With PBEsol, we obtain for ordered Mg0.8Hg0.2S0.2Se0.8 in Cm a cell volume V of 519.3 Å³ and a number of atoms in the cell of 20.

Calculations on LaLuAl2O6 in R32 with PBEsol yield a unit-cell volume (hexagonal axes) of 311.6 Å³ and a number of atoms in the cell of 30.

Calculations on In2AsP in P-4m2 with PBE yield a unit cell volume of 112.0 Å³ and a number of atoms in the cell of 4.

With r²SCAN+rVV10, we obtain for Sc4Bi3Te in Cmmm a unit cell volume of 421.8 Å³, a number of formula units Z of 2 and a volume per atom of 26.36 Å³.

Calculations on MgGe2O5 in Cmcm with rigid-ion Morse (force field) yield a unit cell volume (Z = 4) of 344.5 Å³.

Calculations on Y2ReOs3 in P63/mmc with PBE yield a unit cell volume (12 atoms) of 219.1 Å³.

With HSEsol, we obtain for In2AlP3 in Cmc21 a volume of the conventional unit cell of 558.2 Å³ and a number of formula units Z of 4.

Calculations on Zn2Pb in Fm-3m with PET-OMAD-S (machine-learned potential) yield a volume of the unit cell of 273.4 Å³ and a number of atoms in the cell of 12.

Calculations on tetragonal Heusler Rh2FeSn with rVV10 yield a cell volume of 124.6 Å³ and a number of atoms in the cell of 8.

With PBEsol, we obtain for WMoGeSi3 in Pm a volume of the conventional unit cell of 164.6 Å³, a number of atoms in the cell of 12 and a volume per atom of 13.72 Å³.

With Tersoff (force field), we obtain for Ge2Si3 in Imm2 a volume of the unit cell of 420.4 Å³ and a number of formula units Z of 4.

With PBE+D3(BJ), we obtain for Ga2PAs in P3m1 a unit-cell volume of 87.47 Å³ and a number of atoms in the cell of 4.

Calculations on NH3F in R-3m with rev-vdW-DF2 yield a conventional cell volume (hexagonal axes) of 244.8 Å³ and a number of formula units Z of 6.

With MS-PBEl, we obtain for YCuTe2 in Cm a unit cell volume of 224.6 Å³ and a number of atoms in the cell of 8.

Calculations on Y8PTe4S3 in R-3m with r²SCAN+rVV10 yield a cell volume (hexagonal axes, 48 atoms) of 1200 Å³.

With PBEsol, we obtain for ZrTa2Fe3 in P4/mmm a volume of the unit cell of 86.70 Å³ and a number of formula units Z of 1.